DFT results

* pilsenite (Bi4Te3) (space group R-3m): r²SCAN+D4 unit cell volume (hexagonal axes) 734.4 Å³, number of formula units Z 3
* La3CuGa2 (space group P4/mmm): HSE volume of the unit cell (6 atoms) 157.9 Å³, volume per atom 26.32 Å³
* Ca3AsBr3 (space group Pm-3m): LDA unit-cell volume 191.5 Å³, number of atoms in the cell 7
* HfF2Cl2 (space group Cmmm): PET-OMAD-S+D3(BJ) (machine-learned potential) unit cell volume 253.7 Å³, number of atoms in the cell 10, volume per atom 25.37 Å³
* GeV2O6 (space group P42/mnm): r²SCAN+U cell volume V (18 atoms) 173.5 Å³, volume per atom 9.640 Å³
* Se2S (space group C2): r²SCAN+D3(BJ) (remark: doubtful: it relaxed to a cell whose proportions differ from the given one's by over 8%) unit cell volume 157.4 Å³, number of atoms in the cell 6
* SrMg2Ag2 (space group I4/mmm): GGA-PBEsol unit cell volume (Z = 2) 241.7 Å³
* Ni2Sn5 (space group I4/m): r²SCAN volume of the unit cell (28 atoms) 599.8 Å³
* Mg11RuW12O48 (space group P2): r²SCANh unit cell volume (72 atoms) 782.6 Å³
* GeScSbSe4 (space group I-4m2): GGA-PBEsol unit cell volume (14 atoms) 338.3 Å³, volume per atom 24.16 Å³
* CuGaAlO3(OH) (space group Pmn21): r²SCAN+D4 conventional cell volume 148.3 Å³, number of formula units Z 2
* NbWSe4 (space group P-6m2): GFN1-xTB (tight binding) volume of the conventional unit cell (6 atoms) 110.0 Å³